Simulation summary

crystal & space group & case & functional & result \\
\hline
Mo$_{2}$RhCu & P4mm & - & DFT-r2SCAN & heat of formation 0.13 eV per atom \\
Cs2NiSe2 & P-1 & - & r2SCAN+rVV10 & maximum local magnetic moment 1.27 μ_B; saturation magnetization 0.00 T; energetic preference for ferromagnetism over the lowest-lying alternative ordering -19.2 meV per magnetic atom \\
ordered In$_{0.5}$Al$_{0.5}$N & R$\bar{3}$m & sheared by +1.12% between the [1$\bar{1}$00] and [0001] axes & DFT-PBEsol & G$_{H}$ 134.6 GPa; E$_{VRH}$ 334.1 GPa; energy relative to the unstrained structure 0.492 meV/atom; shear stress 1.357 GPa; ν (Hill average) 0.241 \\
Ir$_{6}$Sn$_{3}$Ge$_{2}$B$_{2}$ & P$\bar{6}$2m & - & DFT-r2SCAN & atomic volume 15.9 Å^3/atom \\
SnSi$_{6}$C$_{7}$ & R3m & +3% [11$\bar{2}$0] uniaxial strain & DFT-PBE & harmonic mean of the directional hole effective masses 0.609 m0; energy relative to the unstrained structure 11.86 meV/atom; uniaxial normal stress (compression negative) 11.04 GPa \\
ScPd$_{5}$Al$_{2}$ & I4/mmm & - & PBEsol with the coupling to phonons & electronic specific heat coefficient γ 4.84 mJ/(mol K²) \\
PtHf2N2Br4 & C2/m & - & r2SCAN+D4 & atomic volume 23.6 Å^3/atom \\
Zr4As5S3 & P4mm & - & DFT-PBE & atomic volume 18.8 Å^3/atom \\